DFT results

RbYCdCl6 in P-31c by r2SCAN+rVV10 → mean energy of the filled chlorine 3p states measured from the valence band edge -1.05 eV
CsH$_2$ICl$_8$ in P$\bar{1}$, no. 2 by r2SCAN+rVV10 → mean energy of the filled chlorine 3p states measured from the valence band edge -1.53 eV
CeAgLiCl$_6$ in P$\bar{3}$1c, no. 163 by r2SCAN+rVV10 → mean energy of the filled chlorine 3p states measured from the valence band edge -2.27 eV
PuCuRbTe$_3$ in Cmcm, no. 63 by r2SCAN+rVV10 → mean energy of the filled plutonium 5f states measured from the valence band edge -1.32 eV, number of electrons in occupied 5s states per Te atom 1.7, mean energy of the filled tellurium 5s states measured from the valence band edge -10.48 eV, number of electrons in occupied 5p states per Te atom 4.5, mean energy of the filled tellurium 5p states measured from the valence band edge -2.04 eV
BiPoCl in P3m1 by r2SCAN+rVV10 → mean energy of the filled chlorine 3p states measured from the valence band edge -2.92 eV
Gd$_2$BaSe$_4$ in Pnma, no. 62 by r2SCAN+rVV10 → mean energy of the filled selenium 4p states measured from the valence band edge -1.76 eV
BiNaK$_2$Cl$_6$ in P2$_1$/c, no. 14 by r2SCAN+rVV10 → mean energy of the filled chlorine 3p states measured from the valence band edge -1.38 eV
Cs$_2$SiTe$_2$Se in C2/m, no. 12 by r2SCAN+rVV10 → mean energy of the filled tellurium 5p states measured from the valence band edge -1.01 eV, number of electrons in occupied 4p states per Se atom 4.6, mean energy of the filled selenium 4p states measured from the valence band edge -2.69 eV
SnBa$_3$As$_4$ in Pnma, no. 62 by r2SCAN+rVV10 → mean energy of the filled arsenic 4s states measured from the valence band edge -9.93 eV, number of electrons in occupied 4p states per As atom 4.3, mean energy of the filled arsenic 4p states measured from the valence band edge -1.82 eV
UBa$_2$S$_6$ in P4$_2$/nmc, no. 137 by r2SCAN+rVV10 → mean energy of the filled sulfur 3p states measured from the valence band edge -3.39 eV
HgLaRbSe$_3$ in Cmcm, no. 63 by r2SCAN+rVV10 → mean energy of the filled mercury 5d states measured from the valence band edge -6.47 eV, number of electrons in occupied 4p states per Se atom 4.8, mean energy of the filled selenium 4p states measured from the valence band edge -1.39 eV
ThBaS$_3$ in Pnma, no. 62 by r2SCAN+rVV10 → mean energy of the filled sulfur 3p states measured from the valence band edge -1.61 eV
Cs2KAcBr6 in P21/c by r2SCAN+rVV10 → mean energy of the filled actinium 5f states measured from the valence band edge -0.39 eV, number of electrons in occupied 4p states per Br atom 5.6, mean energy of the filled bromine 4p states measured from the valence band edge -0.58 eV
U$_3$CdRb$_2$S$_8$ in R3m, no. 160 by r2SCAN+rVV10 → mean energy of the filled uranium 5f states measured from the valence band edge -0.99 eV, number of electrons in occupied 3p states per S atom 4.6, mean energy of the filled sulfur 3p states measured from the valence band edge -2.93 eV
UK$_2$Cl$_6$ in P$\bar{1}$, no. 2 by r2SCAN+U → mean energy of the filled chlorine 3p states measured from the valence band edge -2.37 eV
CeKS$_2$ in R$\bar{3}$m, no. 166 by r2SCAN+rVV10 → mean energy of the filled sulfur 3p states measured from the valence band edge -3.06 eV
CsLaCd2Cl8 in P-1 by r2SCAN+rVV10 → mean energy of the filled cadmium 4d states measured from the valence band edge -6.64 eV, number of electrons in occupied 3p states per Cl atom 5.6, mean energy of the filled chlorine 3p states measured from the valence band edge -1.32 eV
zinc-blende InAs in F-43m by r2SCAN+rVV10 → mean energy of the filled arsenic 4p states measured from the valence band edge -2.57 eV
IrCuSiS$_4$ in Imma, no. 74 by r2SCAN → mean energy of the filled sulfur 3p states measured from the valence band edge -4.17 eV
PuBaLiS$_3$ in Cmcm, no. 63 by r2SCAN → mean energy of the filled sulfur 3p states measured from the valence band edge -2.89 eV
KNa2Tl3I6 in C2/m by r2SCAN+rVV10 → mean energy of the filled iodine 5p states measured from the valence band edge -1.53 eV
MnTlAsI$_6$ in P312, no. 149 by r2SCAN+U+rVV10 → mean energy of the filled arsenic 4s states measured from the valence band edge -10.33 eV, number of electrons in occupied 4p states per As atom 2.7, number of electrons in occupied 5p states per I atom 5.3, mean energy of the filled iodine 5p states measured from the valence band edge -1.83 eV
NpAuRbTe$_3$ in Cmcm, no. 63 by r2SCAN+rVV10 → mean energy of the filled neptunium 5f states measured from the valence band edge -0.97 eV, number of electrons in occupied 5s states per Te atom 1.7, mean energy of the filled tellurium 5s states measured from the valence band edge -10.62 eV, number of electrons in occupied 5p states per Te atom 4.5, mean energy of the filled tellurium 5p states measured from the valence band edge -2.05 eV
SnAc$_3$K$_3$S$_8$ in R$\bar{3}$m, no. 166 by r2SCAN+rVV10 → mean energy of the filled tin 5s states measured from the valence band edge -6.64 eV, number of electrons in occupied 5p states per Sn atom 1.9, number of electrons in occupied 3p states per S atom 4.8, mean energy of the filled sulfur 3p states measured from the valence band edge -0.97 eV